Calculated properties

We ran GGA-PBEsol on the magnesium zinc oxide Mg2Zn3O5 (space group R3m) and found that its unit cell volume (hexagonal axes) is 354.5 Å³, its number of atoms in the cell is 30 and its volume per atom is 11.82 Å³. We ran GGA-PBEsol on the bismuth telluride Bi2Te3 (space group I41md) and found that its cell volume V is 721.1 Å³ and its number of atoms in the cell is 20. When the iron palladium antimonide Fe3PdSb4 (space group P63/mmc) is calculated with r2SCAN meta-GGA, the conventional cell volume is 305.1 Å³ and the number of atoms in the cell is 16. When VFe2Pt2 intermetallic (space group C2/m) is calculated with GGA-PBEsol (remark: doubtful), the unit cell volume is 131.4 Å³ and the number of formula units Z is 2. We ran r2SCAN+U on Co2TeO6 (space group P2) and found that its cell volume V (18 atoms) is 174.8 Å³. We ran r2SCAN meta-GGA on Li4Ba2AsP3 (space group Amm2) and found that its volume of the unit cell (20 atoms) is 414.7 Å³. When B2NP (space group P3m1) is calculated with rev-vdW-DF2, the unit-cell volume is 86.61 Å³ and the number of atoms in the cell is 8. When the zirconium aluminum carbide Zr2AlC (space group R3m) is calculated with SevenNet-0 (machine-learned potential), the cell volume (hexagonal axes) is 211.6 Å³ and the number of atoms in the cell is 12.